Simulation summary

formula, space group, method, result
KTc2Cl11, P-1, r2SCAN+rVV10, formation energy relative to the convex hull 28 meV/atom; cohesive energy per atom 3.16 eV/atom; N(E_F) 0.50 per eV per atom; unrenormalized Sommerfeld coefficient γ_0 16.7 mJ/(mol K²); density ρ 3.03 g/cm³
LaCuZnGa2, I-4m2, r²SCAN, formation energy relative to the convex hull 7 meV/atom; cohesive energy per atom 3.53 eV/atom; N(E_F) 0.36 per eV per atom; unrenormalized Sommerfeld coefficient γ_0 4.25 mJ/(mol K²); density ρ 7.15 g/cm³
Y6Si2Te3Se, C2/m, r2SCAN+rVV10, formation energy relative to the convex hull 11 meV/atom; cohesive energy per atom 5.35 eV/atom; N(E_F) 0.35 per eV per atom; unrenormalized Sommerfeld coefficient γ_0 9.7 mJ/(mol K²); density ρ 5.42 g/cm³; E_form (SOC) -1.524 eV/atom
Rb4KCe3Se8, R-3m, r2SCAN+rVV10, formation energy relative to the convex hull 19 meV/atom; cohesive energy per atom 4.21 eV/atom; N(E_F) 0.94 per eV per atom; unrenormalized Sommerfeld coefficient γ_0 35.5 mJ/(mol K²); density ρ 4.56 g/cm³
HfTaGa, Fmmm, r²SCAN, formation energy relative to the convex hull 28 meV/atom; cohesive energy per atom 6.14 eV/atom; N(E_F) 0.30 per eV per atom; unrenormalized Sommerfeld coefficient γ_0 2.13 mJ/(mol K²); density ρ 13.24 g/cm³; E_form (SOC) -0.426 eV/atom
Y2RuZnC, P4/mmm, r²SCAN, formation energy relative to the convex hull 0.0 meV/atom; cohesive energy per atom 5.20 eV/atom; N(E_F) 0.23 per eV per atom; unrenormalized Sommerfeld coefficient γ_0 2.75 mJ/(mol K²); density ρ 6.24 g/cm³
Ba2MnCmO6, Fm-3m, r2SCAN+U, formation energy relative to the convex hull 33 meV/atom; N(E_F) 0.23 per eV per atom; unrenormalized Sommerfeld coefficient γ_0 0.66 ×10⁻⁴ k_B/K per atom; density ρ 7.87 g/cm³; net magnetic moment 9 μB per formula unit; E_form (SOC) -2.839 eV/atom
RbAcRhO3, C2/m, r²SCAN, formation energy relative to the convex hull 28 meV/atom; cohesive energy per atom 5.16 eV/atom; N(E_F) 0.13 per eV per atom; unrenormalized Sommerfeld coefficient γ_0 1.92 mJ/(mol K²); density ρ 7.26 g/cm³; E_form (SOC) -2.118 eV/atom
Pr3Ni6Ga2, Im-3m, r²SCAN, formation energy relative to the convex hull 26 meV/atom; N(E_F) 0.65 per eV per atom; unrenormalized Sommerfeld coefficient γ_0 16.9 mJ/(mol K²); density ρ 8.20 g/cm³; M_tot (excl. 4f) 0.49 μB per formula unit
LiSr3Os2O9, P-3m1, r²SCAN, formation energy relative to the convex hull 0.0 meV/atom; cohesive energy per atom 5.46 eV/atom; N(E_F) 0.25 per eV per atom; unrenormalized Sommerfeld coefficient γ_0 8.7 mJ/(mol K²); density ρ 7.22 g/cm³; E_form (SOC) -2.209 eV/atom
Hg3PF6, P-31m, r²SCAN, formation energy relative to the convex hull 15 meV/atom; cohesive energy per atom 3.00 eV/atom; N(E_F) 0.09 per eV per atom; unrenormalized Sommerfeld coefficient γ_0 2.0 mJ/(mol K²); density ρ 7.68 g/cm³; E_form (SOC) -1.997 eV/atom
Ba2MgAu3, Fmmm, r²SCAN, formation energy relative to the convex hull 75 meV/atom; cohesive energy per atom 3.35 eV/atom; N(E_F) 0.70 per eV per atom; unrenormalized Sommerfeld coefficient γ_0 9.90 mJ/(mol K²); density ρ 8.34 g/cm³; E_form (SOC) -0.670 eV/atom